Crystal	Symmetry	Theory	Result
SrSe3	P-42_1m	r²SCAN	powder SHG coefficient 7.03 pm/V; max. d_SHG (all polarizations parallel) 9.61 pm/V; Miller's rule coefficient Δ 0.020 pm/V
NbMnRuRh	F-43m	r²SCAN	site-projected magnetic moment of Mn 3.98 Bohr magnetons; site-projected magnetic moment of Ru 0.46 Bohr magnetons; site-projected magnetic moment of Rh 0.46 Bohr magnetons
Mg2ScUO6	R3	HSE	maximum magnitude of the atomic-sphere moment μ(U) 0.89 Bohr magnetons
CoGeF6	R-3	r2SCAN+U	V_zz(Co) 8.86 ×10²¹ V/m²; (V_xx − V_yy)/V_zz at the Co site 0.00; magnitude of e²qQ/h at the Co site 89.9 MHz; max. NQR freq. (Co) 19.3 MHz; V_zz(Ge) -0.35 ×10²¹ V/m²; (V_xx − V_yy)/V_zz at the Ge site 0.00